First-principles data

| Compound | Symmetry | Case | Method | Remark | Result | lab value |
|---|---|---|---|---|---|---|
| V3MnIr6 | P21/m | 193Ir Mössbauer spectrum | r²SCAN | - | site-averaged isomer shift δIS (rel. to Ir metal) 0.92 mm/s | - |
| cubic Fe4RhTi | F-43m, No. 216 | - | r²SCAN | - | μ0M 1.53 T; spin polarisation at the Fermi level -67 % | - |
| Li2O | Fm-3m | +3% uniaxial strain along [111] | GGA-PBEsol | - | a-axis length 4.613 Å; density 2.023 g/cm^3; nearest-neighbor distance averaged over all atoms 1.981 Å; minimum first-shell distance around O 1.981 Å; longest O–X distance (X = first-shell neighbor) 2.046 Å; avg. transverse strain εT -0.608 % | unstrained Li2O (CaF2 type, Fm-3m): density = 2.013 g/cm³; unstrained Li2O (fluorite, Fm-3m): a = 4.62 Å (X-ray diffraction) |
| orthorhombic Ba2Nb2O5 | Cmcm, No. 63 | - | r²SCAN | - | atomic volume 15.1 Å³ per atom | - |
| orthorhombic NSi | Pbca, No. 61 | - | r²SCAN | - | bulk elastic modulus 170 GPa | - |
| HgCdTe2 | Cm | - | r2SCAN+rVV10 | - | pressure coefficient of the band gap dE_g/dP 62.3 meV/GPa; calculated derivative of the band gap with respect to ln V -2.65 eV; calculated rate of change of the minimum vertical gap with the natural logarithm of volume -2.65 eV; B 42.6 GPa | - |
| La5Ge2Se2 | Cmce | - | r2SCAN+rVV10 | - | La-5d N(EF) per eV per La atom 0.87; La-4f N(EF) per eV per La atom 0.081; Ge-4s N(EF) per eV per Ge atom 0.010; Ge-4p N(EF) per eV per Ge atom 0.12; Se-4p N(EF) per eV per Se atom 0.050 | - |
| orthorhombic NiRbS3Th | Cmcm, No. 63 | - | r2SCAN+rVV10 shifted to the HSE06 gap | - | RI (long-wavelength limit) 2.28; high-frequency relative permittivity 5.18; refractive index n (λ = 589 nm) 2.42; Δn (long-wavelength limit) 0.264; 589 nm birefringence 0.316; photon energy at which the direct absorption coefficient reaches 1 μm⁻¹ 2.39 eV | - |
| monoclinic AgCd2GaS2Se2 | Cm, No. 8 | - | r2SCAN and r2SCAN+rVV10 | - | frequency of the highest polar LO mode 369 cm-1 | - |
| triclinic C15H17NO2S | P-1, No. 2 | - | r2SCAN+rVV10 | - | me* at 17° from [10−1] 7.7 mₑ; me* at 17° from b 12 mₑ; me* at 15° from [1−11] 33 mₑ | - |
| Nb2GaC (10-10) deposited on BaGeF6 (11-20) | - | - | r2SCAN+rVV10 | this method failed a lab check: work of separation | separation work 0.31 J/m^2 | - |
| orthorhombic B16MnRe7 | Pmma, No. 51 | - | r²SCAN | the magnetic order is undecided | μ0M 0.00 T; absolute value of the spin polarization at EF 1 % | - |